Calculated properties

CaZnGa2 (space group Cmcm, orthorhombic) was studied in r2SCAN meta-GGA, where its interband part of Im ε(ω) at a photon energy of 3 eV equals 19 and its interband part of Im ε(ω) at a photon energy of 5 eV equals 4.6.